{"formula": "CSi3", "sg": "Pmma", "xc": "WC", "volume of the unit cell (8 atoms) [Å³]": 122.7}
{"formula": "CsAlTe2", "sg": "I4/mcm", "xc": "HSE06", "volume of the conventional unit cell [Å³]": 610.6, "number of formula units Z": 4}
{"formula": "Al3B4P5As2", "sg": "Imm2", "xc": "PET-OMAD-S+D3(BJ) (machine-learned potential)", "volume of the unit cell [Å³]": 425.7, "number of atoms in the cell": 28, "volume per atom [Å³]": 15.20}
{"formula": "Pt3Li", "sg": "Pm-3m", "xc": "PBEsol", "unit cell volume (Z = 1) [Å³]": 56.04}
{"formula": "Ru2MnGe", "sg": "Fm-3m", "xc": "r²SCAN", "cell volume (16 atoms) [Å³]": 213.0, "volume per atom [Å³]": 13.31}
{"formula": "CrMn2Cu", "sg": "Fm-3m", "xc": "MS-B86bl", "remark": "doubtful", "unit cell volume [Å³]": 214.1, "number of atoms in the cell": 16, "volume per atom [Å³]": 13.38}
{"formula": "Ni2Al3", "sg": "I4/mmm", "xc": "BEEF-vdW", "conventional cell volume [Å³]": 128.9, "number of atoms in the cell": 10, "volume per atom [Å³]": 12.89}
{"formula": "CaGeIn4S8", "sg": "R3m", "xc": "PBEsol", "unit cell volume (hexagonal axes, 42 atoms) [Å³]": 993.2}
{"formula": "BaCa3Zn2", "sg": "P4mm", "xc": "HISS", "cell volume [Å³]": 206.8, "number of atoms in the cell": 6}
{"formula": "SnTa3O6", "sg": "P63", "xc": "r²SCAN", "unit cell volume (20 atoms) [Å³]": 281.0, "volume per atom [Å³]": 14.05}
{"formula": "MnCoFe2", "sg": "P4/mmm", "xc": "MACE-MPA-0 (machine-learned potential)", "volume of the conventional unit cell (Z = 1) [Å³]": 46.00}
{"formula": "Pd2PtTe3Se3", "sg": "R3", "xc": "HSE06", "unit cell volume (hexagonal axes) [Å³]": 602.3, "number of atoms in the cell": 27, "volume per atom [Å³]": 22.31}
{"formula": "VCrGe2", "sg": "P21/c", "xc": "r²SCAN", "conventional cell volume (16 atoms) [Å³]": 245.8, "volume per atom [Å³]": 15.36}
{"formula": "CuTa2F12", "sg": "P-1", "xc": "r2SCAN+rVV10", "unit cell volume (Z = 1) [Å³]": 195.9}
{"formula": "thortveitite-type Zn2V2O7", "xc": "PBE", "unit-cell volume (22 atoms) [Å³]": 287.1, "volume per atom [Å³]": 13.05}
{"formula": "PdPt2AsTe", "sg": "P21/m", "xc": "r²SCAN", "volume of the unit cell [Å³]": 193.4, "number of atoms in the cell": 10, "volume per atom [Å³]": 19.34}